| compound | space group | system | functional | remark | result | measured |
|---|---|---|---|---|---|---|
| UHfN2 | R-3m | - | DFT (r2SCAN) | - | atomic volume 13.1 A^3/atom | - |
| Tutton salt Rb2Zn(SeO4)2·6H2O | - | - | r²SCAN shifted to the HSE06 gap | - | n∞ 1.55; optical dielectric constant 2.39; refractive index at 589 nm 1.56; long-wavelength birefringence 0.010; birefringence (λ = 589 nm) 0.010; Abbe's number 65 | size of the birefringence = 0.0169 (monoclinic Tutton's salt, single crystal, at 589 nm) |
| Sc2Mg2AgAu2Zn (101) surface | P-4m2 | outermost layer AgZn, subsurface 2 Sc | DFT (r2SCAN) | - | vacuum work function 3.90 eV | - |
| Nb8In | Fmmm | - | SevenNet-l3i5 (machine-learned potential) | - | G_Hill 16.32 GPa; modulus of elasticity (Hill average) 47.36 GPa; isotropic Poisson ratio (VRH) 0.451; vL (polycrystal) 4.660 km s⁻¹; speed of sound (shear waves, polycrystal) 1.390 km s⁻¹; Debye temperature from elastic constants 177.6 K | - |
| Ag3Cu | P63/mmc | - | DFT (PBEsol) | - | DOS within ~0.2 eV of EF 0.315 states/eV per atom | - |
| Ge3As2Te6 | R3m | - | HSE06 with spin–orbit coupling | - | intrinsic conductivity normalised by the relaxation time τ at 300 K 19 ×10¹⁸ per Ω m s; intrinsic conductivity normalised by the relaxation time τ at 600 K 23 ×10¹⁸ per Ω m s; intrinsic conductivity normalised by the relaxation time τ at 900 K 28 ×10¹⁸ per Ω m s | - |
| BiIn3Te6 | P21/m | - | r²SCAN+rVV10 | - | Fermi-level DOS including spin-orbit effects 0.02 per eV per atom | - |
| SrRh2Ga3 | P6/mmm | - | DFT (r2SCAN) | - | ρλ product along the least favorable axis 19.8 ×10⁻¹⁶ Ω m² | - |
| Dy6CoTe2 | P-62m | - | r²SCAN+rVV10 | - | calculated density 9.23 g cm⁻³ | - |
| NiP2O6 | C2/c | - | r²SCAN+U | - | isochoric specific heat capacity (298 K) 0.647 J/g·K | - |
| Mg13In3 | Amm2 | - | DFT (r2SCAN) | - | ρλ product along the least favorable axis 16.3 ×10⁻¹⁶ Ω m² | - |
| CsFe(SeO4)2 | P-3m1 | - | r²SCAN+U | - | mean Fe spin magnetic moment including the spin polarization it induces 5 μB | - |
| Y2NiP2 | P63/mmc | - | DFT (r2SCAN) | - | elastic constant C11 200 GPa; elastic constant C12 74.9 GPa; elastic constant C13 78.3 GPa; elastic constant C33 163 GPa; elastic constant C44 73.8 GPa | - |
| FePd4Zn | P4/mmm | - | DFT (r2SCAN) | - | Fe-site Vzz 1.00 ×10²¹ V/m²; asymmetry parameter η of the Fe EFG tensor 0.00; Zn-site Vzz -0.84 ×10²¹ V/m²; asymmetry parameter η of the Zn EFG tensor 0.00; Zn quadrupolar coupling constant CQ (absolute value) 2.48 MHz; highest Zn NQR frequency 0.744 MHz | - |
| NaRb2TlF6 | R-3 | - | DFT (r2SCAN) | - | calculated energy band gap 4.40 eV | - |
| PbTiO3 | C2/c | N dopant on an O site (N_O), crystallographic site 8f, atomic coordinates (0.1, 0.44, 0.92) | r²SCAN with HSE06 band edges | - | (3+/2+) level relative to the valence band maximum 0.97 eV; (3+/2+) level's depth below the conduction band minimum 2.88 eV | - |
| DyPt8P2 | C2/m | - | DFT (r2SCAN) | 4f levels left out | calculated energy band gap 0.00 eV | - |
| ZnInGaSn | F-43m | - | DFT (r2SCAN) | - | atomic volume 21.9 A^3/atom | - |
| PbGa2I6 | R3 | - | r²SCAN+rVV10 | - | density-of-states mass of conduction electrons 3.7 mₑ; conduction-band effective DOS at 300 K 1.8e+20 per cm³; energy offset of the second conduction band from the first 0.46 eV; effective hole mass 1.3 mₑ; m*_DOS,h 1.6 mₑ; NV (300 K) 5.1e+19 per cm³ | - |
| BaRh2Si9 | C2/c | B dopant on a Si site (B_Si), crystallographic site 4e at (0, 0.75, 0.25), synthesis conditions most favoring the defect | r²SCAN with HSE06 band edges | - | formation energy E_f of the defect with charge 0 for a Fermi level at the top of the valence band 1.03 eV; formation energy E_f of the defect with charge -1 for a Fermi level at the top of the valence band 1.03 eV | - |
| LaCu5Ga7 | Imm2 | - | DFT (r2SCAN) | - | calculated density 7.90 g cm⁻³; energy above the lowest-energy combination of other phases 46 meV atom⁻¹; E_coh 3.59 eV atom⁻¹; density of states at the Fermi level 0.25 per eV per atom | - |
| amorphous germanium-selenium-sulfur (49 at.% Ge, 14 at.% Se and 37 at.% S) | - | - | r²SCAN+rVV10 | a learned potential made the glass | mass density (ρ) 3.964 g cm⁻³; elastic modulus 32.613 GPa; average CN 2.967; mean bond length ⟨d⟩ 2.399 angstrom; formation energy E_f -0.156 eV atom⁻¹ | - |
| amorphous germanium-arsenic-tellurium-selenium (40 at.% Ge, 25 at.% As, 5 at.% Te and 30 at.% Se) | - | - | r²SCAN with HSE06's shift | a learned potential made the glass | refractive index at 1550 nm 3.856 | - |
| CaPt2BP | I4mm | - | DFT (PBEsol) | - | E_f -0.68 eV atom⁻¹ | - |
| Na8SnSb4 | Fd-3m | - | r²SCAN+rVV10 | - | Sn-site Vzz 0.00 ×10²¹ V/m²; Sb-site Vzz 33.0 ×10²¹ V/m²; asymmetry parameter η of the Sb EFG tensor 0.00; Sb quadrupolar coupling constant CQ (absolute value) 433 MHz; highest Sb NQR frequency 130 MHz | - |
| Zn2In2Sn | P2/m | - | DFT (r2SCAN) | elastically unstable | elastic constant C11 62.5 GPa; elastic constant C12 37.9 GPa; elastic constant C13 46.4 GPa; elastic constant C22 53.5 GPa; elastic constant C23 47.8 GPa; elastic constant C33 78.9 GPa | - |
| Rb2InTiBr6 | P21/c | - | r²SCAN+U+rVV10 | - | In quadrupolar coupling constant CQ (absolute value) 16.1 MHz; highest In NQR frequency 2.68 MHz; Ti-site Vzz 8.36 ×10²¹ V/m²; asymmetry parameter η of the Ti EFG tensor 0.22; Ti quadrupolar coupling constant CQ (absolute value) 50.0 MHz; highest Ti NQR frequency 10.7 MHz | - |
| RbTmSnI6 | P312 | - | r²SCAN+rVV10 | - | in-plane (ab) hole effective mass 5.0 mₑ; mh* along c 3.8 mₑ | - |
| Pu2SOBr2 | P-4m2 | - | DFT (PBEsol) | - | E_f -1.65 eV atom⁻¹ | - |
| BaRh2O4 | Pmmn | - | DFT (r2SCAN) | - | energy above the convex hull 1 meV atom⁻¹; E_coh 5.04 eV atom⁻¹; calculated density 6.73 g cm⁻³ | - |
| AlIn5P6 | P31m | - | HLE16 | - | harmonic mean of the directional hole effective masses 0.316 mₑ | - |
| RbBiSiS4 | P21/c | - | r²SCAN+rVV10 | - | Rb-site Vzz 2.37 ×10²¹ V/m²; asymmetry parameter η of the Rb EFG tensor 0.21; Rb quadrupolar coupling constant CQ (absolute value) 7.65 MHz; highest Rb NQR frequency 3.85 MHz; Bi-site Vzz 12.5 ×10²¹ V/m²; asymmetry parameter η of the Bi EFG tensor 0.23 | - |